Simulation summary

- Ag2 Ca1 Ge2 (space group I4/mmm, No. 139): linear response in r2SCAN λep (r2SCAN, with any SOC correction) 0.30